Computed values

cubic ruthenium ditelluride, temperature: 600, doping: 21 by DFT-r2SCAN → ratio of the best axis's peak power factor with electrons at 600 K to the worst axis's at that doping 1.0, complexity factor with 10²¹ holes per cm³ at 600 K 2.8, ratio of the best axis's peak power factor with holes at 600 K to the worst axis's at that doping 1.0